{"compound": "KLi4NbO5", "space_group": "P-1", "system": "interstitial H", "method": "r2SCAN with HSE06 band edges", "remark": "further charges may be stable", "zero phonon line (hole capture at charge -1) [eV]": 3.48, "relaxation energy (hole capture at charge -1) [eV]": 2.27, "mean phonon energy (hole capture at charge -1) [meV]": 40, "lower bound on the Huang Rhys factor (hole capture at charge -1)": 57.3, "classical barrier to nonradiative capture (hole capture at charge -1) [eV]": 0.16, "emission peak if radiative (hole capture at charge -1) [eV]": 1.22}
{"compound": "MgCdTe2", "space_group": "Pmn21", "system": "Te vacancy, site 2a at 0 0.41 0.88", "method": "r2SCAN+rVV10 with HSE06 band edges", "remark": "further charges may be stable", "transition level above valence band (+2/0) [eV]": 0.96, "transition level below conduction band (+2/0) [eV]": 1.39, "transition level above valence band (0/-2) [eV]": 1.97, "transition level below conduction band (0/-2) [eV]": 0.38}
{"compound": "Pb2Zn3S5", "space_group": "R3m", "method": "HSE06", "lattice constant a [Å]": 3.918, "lattice constant c [Å]": 56.63, "density [g/cm³]": 5.100, "mean distance to the nearest neighbour [Å]": 2.446, "shortest distance from Zn to its first shell of neighbours [Å]": 2.336, "longest distance from Zn to its first shell of neighbours [Å]": 2.495}
{"compound": "AuGaAl", "space_group": "P4/nmm", "method": "r2SCAN", "reflectance (450 nm) [%]": 56, "reflectance (550 nm) [%]": 46, "reflectance (633 nm) [%]": 57, "reflectance (650 nm) [%]": 61}
{"compound": "YScPt4In2", "space_group": "P-6m2", "method": "r2SCAN", "electrons per atom (filled shells, Y 4d)": 2.0, "band centre from the Fermi level (filled shells, Y 4d) [eV]": -2.81, "electrons per atom (filled shells, Sc 3d)": 1.7, "band centre from the Fermi level (filled shells, Sc 3d) [eV]": -2.49, "electrons per atom (filled shells, Pt 5d)": 9.0, "band centre from the Fermi level (filled shells, Pt 5d) [eV]": -3.30}
{"compound": "Cs4Ca2Cl4IBr3", "space_group": "Amm2", "system": "uniaxial strain ∥ [010]: -1%", "method": "HSE06", "volume [Å³/atom]": 39.3}
{"compound": "BaCo2Ga3", "space_group": "Cmcm", "method": "r2SCAN", "states at the Fermi level [per eV per atom]": 0.51}
{"compound": "SmCu2Sn2", "space_group": "P4/nmm", "method": "r2SCAN", "states at the Fermi level per eV per atom of its element (Sm 5d)": 0.52, "states at the Fermi level per eV per atom of its element (Cu 3d)": 0.095, "states at the Fermi level per eV per atom of its element (Sn 5s)": 0.051, "states at the Fermi level per eV per atom of its element (Sn 5p)": 0.30}
{"compound": "Mg(HSeO3)2", "space_group": "P21/c", "method": "r2SCAN", "quadrupole coupling size (H) [MHz]": 0.174, "highest NQR line (H) [MHz]": 0.137, "field gradient Vzz (Se) [×10²¹ V/m²]": -38.8, "field gradient's asymmetry (Se)": 0.49}
{"compound": "NaLi5Sn4", "space_group": "R3m", "method": "r2SCAN with spin–orbit coupling", "remark": "The undoped crystal's own electrons and holes change the coefficient by 10 μV/K or more up to 10²¹ per cm³ at 300 K, up to 10²¹ at 600 K and up to 10²¹ at 900 K, and the second set's often at heavier doping and lower temperature too. Those values, of which some even have their sign reversed, hang on the overlap, and on giving electrons and holes the same relaxation time. r2SCAN can close a real gap. HSE06 gives these bands no gap", "undoped Seebeck coefficient (300 K) [μV/K]": -11, "undoped Seebeck coefficient (600 K) [μV/K]": -20, "undoped Seebeck coefficient (900 K) [μV/K]": -25}
{"compound": "SrCaCuO3", "space_group": "C2/m", "method": "r2SCAN", "rms displacement at 298 K (Sr, a) [Å]": 0.067, "rms displacement at 298 K (Sr, b) [Å]": 0.075, "rms displacement at 298 K (Sr, c) [Å]": 0.074, "rms displacement at 298 K (Ca, a) [Å]": 0.072, "rms displacement at 298 K (Ca, b) [Å]": 0.084, "rms displacement at 298 K (Ca, c) [Å]": 0.077}
{"compound": "FePTe", "space_group": "P2_1/c", "method": "r2SCAN with spin–orbit coupling", "remark": "The undoped crystal's own electrons and holes change the coefficient by 10 μV/K or more up to 10¹⁹ per cm³ at 900 K, and the second set's often at heavier doping and lower temperature too. Those values, of which some even have their sign reversed, hang on the gap, and on giving electrons and holes the same relaxation time. r2SCAN usually makes a gap too narrow", "undoped conductivity over relaxation time (600 K) [×10¹⁸ per Ω m s]": 0.00075, "undoped conductivity over relaxation time (900 K) [×10¹⁸ per Ω m s]": 0.038}
{"compound": "Y6OsTe2", "space_group": "P-62m", "method": "r2SCAN+rVV10", "theoretical band gap [eV]": 0.00}
{"compound": "LiNbO3-type ZnGeO3", "space_group": "R3c", "system": "Li on the Zn site, at the chemical potential limit most favorable to the defect", "method": "r2SCAN with HSE06 band edges", "remark": "further charges may be stable", "formation energy with Fermi level at valence band top (charge +1) [eV]": 2.33, "formation energy with Fermi level at valence band top (charge 0) [eV]": 1.97, "formation energy with Fermi level at valence band top (charge -1) [eV]": 2.65}
{"compound": "K2NaCdBr5", "space_group": "Cmc21", "method": "r2SCAN+rVV10", "distance to the next valence band [eV]": 0.00}
{"compound": "K3(B12H12)Br", "space_group": "R-3m", "method": "r2SCAN shifted to the HSE06 gap", "refractive index at 589 nm (across c)": 1.80, "refractive index at 589 nm (along c)": 1.79}
{"compound": "AuAgSn4", "space_group": "P2/m", "method": "optPBE-vdW", "volume [Å³/atom]": 26.7}
{"compound": "YPt5Ge", "space_group": "P4/mmm", "method": "r2SCAN", "elastic constant (C11) [GPa]": 271, "elastic constant (C12) [GPa]": 172, "elastic constant (C13) [GPa]": 142, "elastic constant (C33) [GPa]": 287, "elastic constant (C44) [GPa]": 66.5, "elastic constant (C66) [GPa]": 111}
{"compound": "Zr2Pd4In3", "space_group": "P-3m1", "method": "r2SCAN", "electrons per atom (filled shells, Zr 4d)": 2.9, "band centre from the Fermi level (filled shells, Zr 4d) [eV]": -2.61, "electrons per atom (filled shells, Pd 4d)": 9.3, "band centre from the Fermi level (filled shells, Pd 4d) [eV]": -3.52, "electrons per atom (filled shells, In 5s)": 1.1, "band centre from the Fermi level (filled shells, In 5s) [eV]": -6.43}
{"compound": "LaPdGaAl", "space_group": "R3m", "method": "PBEsol", "lowest optical phonon at the zone centre (negative if imaginary) [cm⁻¹]": 91.99, "resistivity from phonons at 300 K (in the basal plane) [μΩ cm]": 24.78, "resistivity from phonons at 300 K (along c) [μΩ cm]": 80.47, "electron-phonon coupling constant λ": 0.438, "electrons' mean free path at 300 K [nm]": 5.774}
{"compound": "BaLaNb2O7", "space_group": "Imma", "system": "double counting: following, bands: r2scan, kelvin: 600", "method": "r2SCAN+DMFT at 600 K", "magnetic ions' share of the states at the poorer edge of the gap by DMFT, taken as 0 if there is no gap or a wide band sets it [%]": 0.00}
{"compound": "PdVSe2", "space_group": "C2/m", "method": "r2SCAN", "theoretical band gap [eV]": 0.00}
{"compound": "tetragonal PbTeO3", "system": "Pb vacancy defect, at the chemical potential limit most favorable to the defect", "method": "r2SCAN with HSE06 band edges", "remark": "further charges may be stable", "formation energy with Fermi level at valence band top (charge +3) [eV]": 0.87, "formation energy with Fermi level at valence band top (charge +2) [eV]": 1.11, "formation energy with Fermi level at valence band top (charge +1) [eV]": 2.82, "formation energy with Fermi level at valence band top (charge 0) [eV]": 3.41, "formation energy with Fermi level at valence band top (charge -2) [eV]": 5.48}
{"compound": "Sr2FeTaO6", "space_group": "P21/c", "system": "(010) surface, ending in half a plane of O over half a plane of O and Sr2FeTaO2", "method": "r2SCAN+U", "outer atoms move out from slab middle (O) [Å]": -0.14}
{"compound": "RbTl2MnCl6", "space_group": "P2_1/c", "method": "r2SCAN+U+rVV10", "nearest neighbours (Mn–Cl) [Å]": 2.33, "nearest neighbours (Tl–Cl) [Å]": 3.05, "nearest neighbours (Rb–Cl) [Å]": 3.13}
{"compound": "TiPdCuAu", "space_group": "I-4m2", "method": "r2SCAN", "log moment slope with log volume": 1.38, "hydrostatic bulk modulus [GPa]": 171}
{"compound": "ZrPtSi", "space_group": "Pnma", "method": "r2SCAN with spin–orbit coupling", "remark": "The undoped crystal's own electrons and holes change the coefficient by 10 μV/K or more up to 10²¹ per cm³ at 300 K, up to 10²¹ at 600 K and up to 10²¹ at 900 K, and the second set's often at heavier doping and lower temperature too. Those values, of which some even have their sign reversed, hang on the overlap, and on giving electrons and holes the same relaxation time. HSE06 gives these bands no gap", "undoped Seebeck coefficient (300 K) [μV/K]": -15, "undoped Seebeck coefficient (600 K) [μV/K]": -12, "undoped Seebeck coefficient (900 K) [μV/K]": -19}
{"compound": "ordered In0.8Ga0.2Sb", "space_group": "Imm2", "system": "(001) in-plane biaxial strain of +2.4%", "method": "PBEsol", "remark": "without LO-TO splitting", "highest zone-center phonon frequency [cm-1]": 194}
{"compound": "Sr2Zn4Ge3Bi", "space_group": "P-4m2", "method": "r2SCAN", "quadrupole coupling size (Bi) [MHz]": 492, "highest NQR line (Bi) [MHz]": 82.0}
{"compound": "C16H17NO3S", "space_group": "P-1", "method": "r2SCAN+rVV10", "electron mass (at 23° from the normal to the bc plane) [m_e]": 8.5, "electron mass (at 7° from [011]) [m_e]": 15, "electron mass (at 15° from [1−11]) [m_e]": 23}
{"compound": "SrMgIn", "space_group": "Pnma", "method": "r2SCAN", "electrons per atom (filled shells, In 5s)": 1.6, "band centre from the Fermi level (filled shells, In 5s) [eV]": -5.32, "electrons per atom (filled shells, In 5p)": 3.6, "band centre from the Fermi level (filled shells, In 5p) [eV]": -1.28}
{"compound": "InGeS3(2-1-15) surface", "space_group": "P-31m", "system": "terminated by 0.5 S (out of InGeS3), with Ge0.5S1.5 (out of InGeS3), InGe0.5S1.5 (out of InGeS3), InGeS2.5 (out of InGeS3) and InGeS3 beneath, from the bulk band edges", "method": "r2SCAN+rVV10", "surface ionization energy [eV]": 6.90}